DFT-r2SCAN gives calcite-type cobaltous carbonate (remark: not the ground state) a largest spin moment on one atom of 2.713 μB.